DFT results

Compound & Space group & System & Functional & Remark & Result \\
\hline
amorphous In₂₂.₂Sn₁₄.₈O₆₃ & - & - & r²SCAN+rVV10 & a learned potential made the glass & electronic dielectric constant 4.44; static dielectric constant κ 16.1 \\
Fe₃Mg₄Eu₄H₂₂ & P4̄3m, #215 & - & r²SCAN & - & m(Eu) 6.62 Bohr magnetons; m(Fe) 0.06 Bohr magnetons \\
C₁₂H₁₂EuNaO₁₂ & C222₁, #20 & - & HSE06 & - & theoretical minimum vertical gap between the valence and conduction bands 2.29 eV \\
zinc-blende GaAs & F-43m & Be on Ga's site next to In on Ga's site & r²SCAN & - & E_bind for Be_Ga⁻¹ + In_Ga⁰ → (Be_Ga-In_Ga)⁻¹ (positive if bound) 0.03 eV \\
VBa₄N₄ & P1̄, #2 & holes & r²SCAN + SOC & The undoped crystal's own electrons and holes change the coefficient by 10 μV/K or more up to 10¹⁹ per cm³ at 300 K, up to 10²⁰ at 600 K and up to 10²⁰ at 900 K, and the second set's often at heavier doping and lower temperature too. Those values, of which some even have their sign reversed, hang on the gap, and on giving electrons and holes the same relaxation time. r2SCAN usually makes a gap too narrow. HSE06 gives these bands a gap of 0.36 eV & absolute Seebeck coefficient S(T = 900 K) at doping level N = 1e+18 cm⁻³ -8 uV/K; absolute Seebeck coefficient S(T = 900 K) at doping level N = 1e+19 cm⁻³ -2 uV/K; absolute Seebeck coefficient S(T = 900 K) at doping level N = 1e+20 cm⁻³ 50 uV/K; absolute Seebeck coefficient S(T = 900 K) at doping level N = 1e+21 cm⁻³ 70 uV/K \\
Be2Si2BAs5 & I-42d & - & r²SCAN+rVV10 & - & volume per atom 18 Å3/atom \\
ZrSe2 & P-3m1 & temperature: 600, bands: hse06, carriers: electrons, doping: 19 & phonons at Γ and the response to a field (r²SCAN+rVV10) & - & total (electronic + ionic) dielectric constant passed to AMSET 40.2; effective energy of the polar optical phonons 30 meV \\
RhNi₂Cs₂S₄ & Fmmm, #69 & - & HSE06 & - & theoretical minimum vertical gap between the valence and conduction bands 1.37 eV \\
NiCa₂As₂ & C2/m, #12 & - & r²SCAN & - & Vzz at the Ni nucleus -2.22 ×10²¹ V/m²; Ni quadrupolar asymmetry parameter ηQ 0.26; magnitude of e²qQ/h at the Ni site 8.71 MHz; highest Ni NQR frequency 4.40 MHz \\
(101)-oriented Al₄RhLa₂Ge₂ surface & I4/mmm, #139 & Al-terminated, with Ge beneath & r²SCAN & - & surface energy per unit area 1.3 J/m² \\
HgRuF5 & C2/c & - & HSE06 & - & theoretical band gap Eg 1.7 eV \\
NaLi2I2Br & Cmc21 & - & r²SCAN+rVV10 & - & Vzz at the Na nucleus 0.27 ×10²¹ V/m²; Na quadrupolar asymmetry parameter ηQ 0.32; magnitude of e²qQ/h at the Na site 0.681 MHz; highest Na NQR frequency 0.346 MHz; Vzz at the Li nucleus -0.027 ×10²¹ V/m²; Li quadrupolar asymmetry parameter ηQ 0.15 \\